Calculated properties

According to r2SCAN meta-GGA, Na2SrPuF8 (I-4m2) has a modulus of the Pu atomic spin moment with SO coupling of 3.44 μB and a spin contribution to the total magnetic moment with SOC of 3.85 μB per formula unit.
At the r2SCAN meta-GGA level, Pt6CrTa (#123) shows a modulus of the Cr atomic spin moment with SO coupling of 3.44 μB and a spin contribution to the total magnetic moment with SOC of 3.63 μB per formula unit.
At the r2SCAN+U level, CoBiNaF6 (#163) shows a modulus of the Co atomic spin moment with SO coupling of 2.65 μB.
According to r2SCAN+rVV10, PuLaK2S4 (#10) has a modulus of the Pu atomic spin moment with SO coupling of 4.56 μB and a spin contribution to the total magnetic moment with SOC of 4.85 μB per formula unit.
At the r2SCAN+rVV10 level, TcTlNaCl6 (#163) shows a modulus of the Tc atomic spin moment with SO coupling of 2.05 μB.
At the r2SCAN+rVV10 level, OsI2F6 (#2) shows a modulus of the Os atomic spin moment with SO coupling of 1.33 μB.
According to r2SCAN+rVV10, SnMnBaS4 (#43) has a modulus of the Mn atomic spin moment with SO coupling of 4.17 μB.
According to r2SCAN meta-GGA, AuMnTi2 (#123) has a modulus of the Ti atomic spin moment with SO coupling of 0.87 μB and a modulus of the Mn atomic spin moment with SO coupling of 3.40 μB.
At the r2SCAN meta-GGA level, ZnPtRhNi (#119) shows a modulus of the Ni atomic spin moment with SO coupling of 1.06 μB, a modulus of the Rh atomic spin moment with SO coupling of 0.55 μB, a modulus of the Pt atomic spin moment with SO coupling of 0.22 μB and a spin contribution to the total magnetic moment with SOC of 1.71 μB per formula unit.
At the r2SCAN meta-GGA level, CrWB2 (#109) shows a modulus of the Cr atomic spin moment with SO coupling of 1.12 μB.
At the r2SCAN meta-GGA level, RhCoTa2 (#123) shows a modulus of the Co atomic spin moment with SO coupling of 1.48 μB and a modulus of the Rh atomic spin moment with SO coupling of 0.25 μB.
According to r2SCAN meta-GGA, Cu4PtPd5 (#123) has a modulus of the Pd atomic spin moment with SO coupling of 0.00 μB and a modulus of the Pt atomic spin moment with SO coupling of 0.00 μB.